Calculated properties

r2SCAN+rVV10 shifted to the HSE06 gap predicts that C18H14O4S3 (P21) has a refractive index at 589 nm (at 40° from c) of 1.87, a refractive index at 589 nm (along b) of 1.87 and a refractive index at 589 nm (at 18° from a) of 1.97.